{"formula": "HfCo7", "sg": "P4/mmm", "xc": "DFT-r2SCAN", "absorption of a small sphere in water (400 to 700 nm) [μm²/μm³]": 12, "absorption of a small sphere in water (700 to 1350 nm) [μm²/μm³]": 3.7}
{"formula": "Sc2AuGa", "sg": "P4/mmm, no. 123", "xc": "DFT-r2SCAN", "absorption of a small sphere in water (400 to 700 nm) [μm²/μm³]": 19, "absorption of a small sphere in water (700 to 1350 nm) [μm²/μm³]": 5.4}
{"formula": "CoP", "sg": "Cmc21", "xc": "DFT-r2SCAN", "absorption of a small sphere in water (400 to 700 nm) [μm²/μm³]": 10, "absorption of a small sphere in water (700 to 1350 nm) [μm²/μm³]": 3.4}
{"formula": "Ca2Pt3AuAl4", "sg": "P-4m2", "xc": "DFT-r2SCAN", "absorption of a small sphere in water (400 to 700 nm) [μm²/μm³]": 29, "absorption of a small sphere in water (700 to 1350 nm) [μm²/μm³]": 3.4}